Computed values

When Ba5GaI5 (C2/m) is calculated with r2SCAN+rVV10, the K_0 is 14 GPa.

When Li2PtP (R3m) is calculated with r2SCAN, the number of 5d electrons per platinum atom in filled states is 9.1, the DOS-weighted average of E − E_F over occupied Pt 5d states is -3.66 eV, the number of 3p electrons per phosphorus atom in filled states is 4.1 and the DOS-weighted average of E − E_F over occupied P 3p states is -3.85 eV.

We ran r2SCAN+rVV10 on C7H14ClNO2 (No. 11) and found that its hole eff. mass (18° from c) is 5.4 mₑ, its hole mass 18° off the bc-plane normal is 9.8 mₑ and its hole effective mass along the b axis is 17 mₑ.

When Ga3Ti13B20 (No. 164) is calculated with r2SCAN, the net magnetic moment μ is 0.0 μB/atom.

We ran r2SCAN shifted to the HSE06 gap on PtAgSbS3 (No. 19) and found that its long-wavelength refractive index is 3.18, its electronic part of the relative permittivity (ε_el) is 10.1, its refractive index n (λ = 589 nm) is 4.08, its long-wavelength Δn is 0.360, its birefringence (λ = 589 nm) is 0.829 and its direct absorption edge (α = 1 μm⁻¹) is 1.81 eV.

When NbNiP2 (No. 194) is calculated with HISS, the electronic density of states near the Fermi level (within about 0.2 eV) is 0.275 states/eV per atom.

When electrons in SrSi7N10 (Pc) is calculated with r2SCAN + spin-orbit coupling, the maximum S²σ/τ at 300 K is 2.8 ×10¹⁰ W/(m K² s), the maximum S²σ/τ at 600 K is 7.2 ×10¹⁰ W/(m K² s) and the maximum S²σ/τ at 900 K is 13 ×10¹⁰ W/(m K² s).

When Rh3Pt2Co2 (No. 8) is calculated with BEEF-vdW, the electronic density of states near the Fermi level (within about 0.4 eV) is 1.406 states/eV per atom, the spin polarisation in the vicinity of the Fermi level is -14.30 % and the largest atomic spin magnetic moment is 1.870 μB.

When an O monovacancy in Ba2YC2O6F3 (No. 60) (crystallographic site 8d, x/a = 0.2, y/b = 0.12, z/c = 0.86) is calculated with r2SCAN with HSE06 band edges (remark: further charges may be stable), the zero-phonon line for electron capture in charge state +1 is 4.41 eV, the E_rel (e⁻ capture at q = +1) is 1.91 eV, the avg. phonon energy (e⁻ capture at q = +1) is 101 meV, the classical energy barrier to non-radiative electron capture by the defect in charge state +1 is 0.82 eV, the emission peak energy for radiative electron capture in charge state +1 is 2.51 eV and the PL band width W(300 K) for electron capture by the +1 state is 1.06 eV.

We ran r2SCAN on langasite-type TaGa3Sr3Si2O14 (remark: signs depend on the cell's orientation) and found that its r11^el is 0.32 pm/V and its r41^el is 0.00 pm/V.

We ran r2SCAN on FePt12Zn3 (P4/mmm) and found that its size of the spin moment per iron atom with spin-orbit interaction included is 3.52 μB.

We ran r2SCAN+rVV10 on Ca2IBr3 (No. 164) and found that its number of 5p electrons per iodine atom in filled states is 5.7, its centre of gravity of the occupied I 5p states with respect to the top of the valence band is -0.76 eV, its number of 4p electrons per bromine atom in filled states is 5.7 and its centre of gravity of the occupied Br 4p states with respect to the top of the valence band is -1.58 eV.

We ran r2SCAN+rVV10 on BiSeI (No. 62) (at T = 600 K) and found that its median MFP of heat-carrying phonons is 5.3 nm, its median heat-carrier speed is 1.1 km/s and its τ_median of heat-conducting phonons is 4.3 ps.

We ran r2SCAN on MgRh2Sn (P4/mmm) and found that its ρλ product along the least favorable axis is 32.6 ×10⁻¹⁶ Ω m².

When amorphous 71HfO2·29Nb2O5 is calculated with r2SCAN with HSE06's shift (remark: a learned potential made the glass), the calculated Tauc bandgap E_g is 4.264 eV and the n(633 nm) is 2.160.

When MnTlSbI6 (No. 149) is calculated with r2SCAN+U+rVV10, the mean atomic volume is 41 A^3/atom.